Computed values

Calculations on monoclinic Ga4Al4P3As4Sb (Pm, #6) with PET-OMat-S+D3(BJ) (machine-learned potential) yield a conventional cell volume of 360.1 Å³, a number of formula units Z of 1 and a volume per atom of 22.51 Å³.

With r2SCAN+rVV10, we obtain for monoclinic WCsOF5 (Cm, #8) a unit cell volume (Z = 2) of 285.0 Å³.

With LDA, we obtain for InGaP2 (P3m1) a cell volume V of 89.15 Å³ and a number of formula units Z of 1.

Calculations on rhombohedral Sr2MgB2O6 (R-3m, #166) with r²SCAN yield a unit cell volume (hexagonal axes, Z = 3) of 372.2 Å³ and a volume per atom of 11.28 Å³.

With PET-OMAD-S (machine-learned potential), we obtain for trigonal Pb5CdSe3Te3 (P3m1, #156) a unit cell volume (Z = 1) of 441.0 Å³.

Calculations on orthorhombic Ni2Y6Li (Immm, #71) with PBEsol yield a unit cell volume of 876.2 Å³ and a number of atoms in the cell of 36.

Calculations on cubic Zr3HfO (Pm-3m, #221) with PET-OMAD-S (machine-learned potential) yield a unit-cell volume (Z = 1) of 90.17 Å³.

With PBEsol, we obtain for YWAs3 (P21/m) a unit cell volume of 293.7 Å³ and a number of formula units Z of 2.

Calculations on rhombohedral Al3GaBAs5 (R3m, #160) with PET-MAD-S 1.6 (machine-learned potential) yield a unit cell volume (hexagonal axes) of 632.1 Å³ and a number of formula units Z of 3.

Calculations on tetragonal Al5FeCu4 (P4/mmm, #123) with r²SCAN yield a volume of the unit cell (Z = 1) of 125.6 Å³.

Calculations on cubic SnNi2 (Fd-3m, #227) with PBEsol yield a cell volume V (24 atoms) of 327.1 Å³.

With r²SCAN, we obtain for orthorhombic Ti5Si4 (Pnma, #62) a unit cell volume of 542.9 Å³ and a number of atoms in the cell of 36.

With r²SCAN, we obtain for Pd3Pt2Bi2 (C2/m) a volume of the conventional unit cell (14 atoms) of 265.7 Å³.

Calculations on tetragonal SnGeSe2 (P4/mmm, #123) with PET-OMat-S (machine-learned potential) yield a unit cell volume of 101.6 Å³ and a number of formula units Z of 1.

With AM05, we obtain for double perovskite Ba2NiMoO6 (Fm-3m) a cell volume V (40 atoms) of 514.7 Å³.

Calculations on Sc2ZrGa6 (P6/mmm) with r²SCAN yield a cell volume of 157.2 Å³ and a number of atoms in the cell of 9.

Calculations on orthorhombic Na3Cs3O2Br2 (Fmmm, #69) with SevenNet-0+D3(BJ) (machine-learned potential) yield a conventional cell volume (40 atoms) of 1149 Å³.

Calculations on hexagonal AuBaSb (P63/mmc, #194) with PBE yield a cell volume (Z = 2) of 191.0 Å³.

With LDA, we obtain for ScCo (Pm-3m) a conventional cell volume of 27.99 Å³ and a number of formula units Z of 1.

Calculations on orthorhombic FeCo (Cmme, #67) with MEAM (force field) yield a conventional cell volume (8 atoms) of 91.09 Å³.

With PBEsol, we obtain for cubic Hg4Ti (Im-3m, #229) a conventional cell volume (10 atoms) of 261.5 Å³.

With r²SCAN, we obtain for tetragonal AuNbTi (P4/nmm, #129) a cell volume V of 103.4 Å³ and a number of atoms in the cell of 6.

With r²SCAN, we obtain for Ba3Ga2O6 (I4/mmm) a unit-cell volume (Z = 2) of 339.7 Å³ and a volume per atom of 15.44 Å³.

With PET-OMAD-S (machine-learned potential), we obtain for monoclinic Ga4PSb3 (Cm, #8) a volume of the unit cell of 419.0 Å³ and a number of formula units Z of 2.

Calculations on LaPt4Pd (P-6m2) with r²SCAN yield a cell volume of 111.5 Å³ and a number of atoms in the cell of 6.

Calculations on monoclinic TlIn2B3O9 (C2/c, #15) with r2SCAN+rVV10 yield a unit-cell volume (Z = 4) of 643.8 Å³.

Calculations on hexagonal PbY2C (P63/mmc, #194) with HSE06 yield a unit-cell volume of 182.8 Å³ and a number of formula units Z of 2.

Calculations on monoclinic ordered In0.5Ga1.5O3 (Cm, #8) with r2SCAN+rVV10 yield a unit-cell volume (20 atoms) of 225.8 Å³.

Calculations on Ta5WN6 (P-6) with PBEsol yield a unit cell volume of 133.5 Å³ and a number of formula units Z of 1.

Calculations on ScGaN2 (R3m) with optB88-vdW yield a unit-cell volume (hexagonal axes, 24 atoms) of 314.8 Å³.

With MACE-MPA-0 (machine-learned potential), we obtain for orthorhombic Pt6Ti3Hf (Amm2, #38) a cell volume of 330.2 Å³ and a number of formula units Z of 2.

Calculations on BaPdSi3 (I4mm) with HISS+SOC yield a volume of the conventional unit cell (Z = 2) of 195.3 Å³.